r²SCAN predicts that Sc8B8N3Cl (P3m1) has a flatness of the minimum-surface-energy crystal shape of 3.84, a fractional area of the dominant set of symmetry-equivalent faces on the Wulff polyhedron of 66 %, a mean specific surface energy of the Wulff polyhedron of 1.08 J/m^2 and a formation energy E_f of 5 nm NPs of -1.204 eV atom⁻¹.